Computed values

| Crystal | Symmetry | Case | Theory | Remark | Result | lab value |
|---|---|---|---|---|---|---|
| Al10Ga2CoSc2 | P4/mmm | - | DFT-PBEsol | - | density 3.81 g/cm³; energy above competing phases 35 meV/atom; states at Fermi level 0.39 per eV per atom | - |
| Pt4SeS3 | P-4m2 | - | DFT-r2SCAN | - | density 10.24 g/cm³; energy above competing phases 14 meV/atom; cohesive energy 4.76 eV/atom | - |
| PtTe | R-3m | - | vdW-DF3-opt2 | - | density 11.63 g/cm³; energy above competing phases -6 meV/atom; states at Fermi level 0.48 per eV per atom | - |
| AuCuF5 | C2/c | - | r2SCAN+rVV10 | elastically unstable | density 6.48 g/cm³ | - |
| stibiocolumbite (NbSbO4) | - | - | r2SCAN+rVV10 | - | density 5.77 g/cm³; energy above competing phases -36 meV/atom; cohesive energy 5.84 eV/atom | density 5.68 g/cm³ (stibiocolumbite) |
| pyrite-type lead(IV) oxide | - | +1.5% uniaxial strain along [001] | DFT-r2SCAN | - | density 10.17 g/cm³; mean distance to the nearest neighbour 2.188 Å; shortest distance from O to its first shell of neighbours 2.188 Å; longest distance from O to its first shell of neighbours 2.213 Å; mean transverse strain -0.514 % | unstrained PbO2 (β, P42/mnm): density 9.375 g/cm³ (single crystal) |
| Zr4Nb2B3C | C2 | - | DFT-r2SCAN | - | density 6.280 g/cm³; mean distance to the nearest neighbour 2.290 Å; lattice constant a 5.851 Å; lattice constant b 9.915 Å; lattice constant c 5.837 Å; β of the conventional cell 111.6 ° | - |
| rock salt lead(II) telluride | Fm-3m | - | DFT-r2SCAN | - | density 7.96 g/cm³; energy above competing phases -297 meV/atom; cohesive energy 3.05 eV/atom | density 8.15 g/cm³ (altaite, natural mineral), cohesive energy 465 kJ/mol (heats of formation) |
| TcIrMg2O6 | R3 | - | DFT-r2SCAN | - | density 6.92 g/cm³; energy above competing phases 56 meV/atom; cohesive energy 5.31 eV/atom; states at Fermi level 0.02 per eV per atom | - |
| GaTi3N | P4/mbm | - | DFT-r2SCAN | - | density 5.52 g/cm³ | - |
| Sn2PtY | Cmcm | - | DFT-r2SCAN | - | density 9.15 g/cm³ | - |
| ordered Hf0.25Zr0.25Ti0.5Mn2 | Cm | - | DFT-r2SCAN | - | density 7.24 g/cm³; cohesive energy 4.07 eV/atom; states at Fermi level 0.613 per eV per atom | - |